Computed values

r2SCAN predicts that TbPt2Ge2 in P4/nmm, #129 has a ħω_p (intraband, unscreened) of 4.89 eV, a minimum unscreened plasma energy over polarizations of 3.49 eV, a −ε$_1$/ε$_2$ at 633 nm of 0.30, an opaque-surface solar absorptance α$_{sol}$ of 42 %, a visible light transmittance of a 10 nm film of 40 % and an interband ε$_2$ averaged over 800–2500 nm of 29. r2SCAN gives PdIr$_2$ScB in No. 123 a ħω_p (intraband, unscreened) of 2.07 eV, a minimum unscreened plasma energy over polarizations of 1.98 eV, an energy of the lowest-lying plasmon of 14.20 eV, an opaque-surface solar absorptance α$_{sol}$ of 47 %, a visible light transmittance of a 10 nm film of 21 % and a hyperbolic bandwidth of 0.00 eV. r2SCAN predicts that Ir$_4$ZrY in No. 216 has a ħω_p (intraband, unscreened) of 3.64 eV, an energy of the lowest-lying plasmon of 7.98 eV, a −ε$_1$/ε$_2$ at 633 nm of 0.00, an opaque-surface solar absorptance α$_{sol}$ of 34 %, a visible light transmittance of a 10 nm film of 9 % and an interband ε$_2$ averaged over 800–2500 nm of 53. r2SCAN gives AuTi$_2$ScN in No. 123 a ħω_p (intraband, unscreened) of 2.37 eV, an energy of the lowest-lying plasmon of 13.69 eV, an opaque-surface solar absorptance α$_{sol}$ of 47 %, a visible light transmittance of a 10 nm film of 24 % and an interband ε$_2$ averaged over 800–2500 nm of 29. r²SCAN+rVV10 gives La$_5$Sb$_2$NSe in No. 123 a ħω_p (intraband, unscreened) of 2.93 eV, a minimum unscreened plasma energy over polarizations of 1.79 eV, an energy of the lowest-lying plasmon of 11.17 eV, an opaque-surface solar absorptance α$_{sol}$ of 57 %, a visible light transmittance of a 10 nm film of 54 % and a hyperbolic bandwidth of 0.00 eV. r2SCAN predicts that Th2MgRuTl in P21/m, #11 has a ħω_p (intraband, unscreened) of 2.74 eV, a minimum unscreened plasma energy over polarizations of 1.88 eV, an energy of the lowest-lying plasmon of 12.90 eV, a −ε$_1$/ε$_2$ at 633 nm of 0.12, an opaque-surface solar absorptance α$_{sol}$ of 39 % and a visible light transmittance of a 10 nm film of 20 %. r2SCAN gives IrFe$_5$Si$_2$ in No. 115 a ħω_p (intraband, unscreened) of 4.95 eV, a minimum unscreened plasma energy over polarizations of 4.74 eV, an energy of the lowest-lying plasmon of 21.25 eV, an opaque-surface solar absorptance α$_{sol}$ of 42 %, a visible light transmittance of a 10 nm film of 18 % and a hyperbolic bandwidth of 0.00 eV. r2SCAN gives Al$_3$ZnPa$_2$ in No. 194 a ħω_p (intraband, unscreened) of 3.06 eV, a minimum unscreened plasma energy over polarizations of 2.94 eV, an energy of the lowest-lying plasmon of 15.38 eV, a −ε$_1$/ε$_2$ at 633 nm of 0.41, an opaque-surface solar absorptance α$_{sol}$ of 33 % and a visible light transmittance of a 10 nm film of 22 %. r2SCAN predicts that Al$_6$MoNb in No. 123 has a ħω_p (intraband, unscreened) of 1.70 eV, an energy of the lowest-lying plasmon of 18.22 eV, an opaque-surface solar absorptance α$_{sol}$ of 50 %, a visible light transmittance of a 10 nm film of 17 % and an interband ε$_2$ averaged over 800–2500 nm of 16. r2SCAN gives SnAl$_5$Sr$_3$Ba$_2$ in No. 187 a ħω_p (intraband, unscreened) of 2.37 eV, a minimum unscreened plasma energy over polarizations of 2.29 eV, an energy of the lowest-lying plasmon of 10.86 eV, an opaque-surface solar absorptance α$_{sol}$ of 48 %, a visible light transmittance of a 10 nm film of 24 % and a hyperbolic bandwidth of 0.00 eV. r2SCAN gives AlNiHf in No. 189 a ħω_p (intraband, unscreened) of 3.06 eV, a minimum unscreened plasma energy over polarizations of 1.04 eV, an energy of the lowest-lying plasmon of 17.04 eV, an opaque-surface solar absorptance α$_{sol}$ of 43 %, a visible light transmittance of a 10 nm film of 16 % and a hyperbolic bandwidth of 0.38 eV. r2SCAN predicts that Al$_3$Zn$_2$NiHf$_3$ in No. 189 has a ħω_p (intraband, unscreened) of 3.09 eV, a minimum unscreened plasma energy over polarizations of 3.01 eV, an energy of the lowest-lying plasmon of 16.16 eV, an opaque-surface solar absorptance α$_{sol}$ of 45 %, a visible light transmittance of a 10 nm film of 19 % and a hyperbolic bandwidth of 0.00 eV. r2SCAN predicts that Ni$_5$Sc$_6$ in No. 71 has a ħω_p (intraband, unscreened) of 3.45 eV, a minimum unscreened plasma energy over polarizations of 2.45 eV, an energy of the lowest-lying plasmon of 13.24 eV, a −ε$_1$/ε$_2$ at 633 nm of 0.09, an opaque-surface solar absorptance α$_{sol}$ of 42 % and a visible light transmittance of a 10 nm film of 43 %. r2SCAN predicts that Al$_5$Zn$_2$Sr in No. 71 has a ħω_p (intraband, unscreened) of 4.40 eV, a minimum unscreened plasma energy over polarizations of 3.08 eV, an energy of the lowest-lying plasmon of 13.34 eV, an opaque-surface solar absorptance α$_{sol}$ of 31 %, a visible light transmittance of a 10 nm film of 9 % and a hyperbolic bandwidth of 0.03 eV. r2SCAN predicts that CaPd4Cu2 in I4/mmm has a ħω_p (intraband, unscreened) of 4.07 eV, a minimum unscreened plasma energy over polarizations of 3.65 eV, an energy of the lowest-lying plasmon of 7.64 eV, a −ε$_1$/ε$_2$ at 633 nm of 0.15, an opaque-surface solar absorptance α$_{sol}$ of 42 % and a visible light transmittance of a 10 nm film of 30 %. r2SCAN gives Pt$_2$RhLa in No. 166 a ħω_p (intraband, unscreened) of 2.92 eV, a minimum unscreened plasma energy over polarizations of 2.71 eV, an energy of the lowest-lying plasmon of 10.76 eV, a −ε$_1$/ε$_2$ at 633 nm of 0.18, an opaque-surface solar absorptance α$_{sol}$ of 37 % and a visible light transmittance of a 10 nm film of 18 %.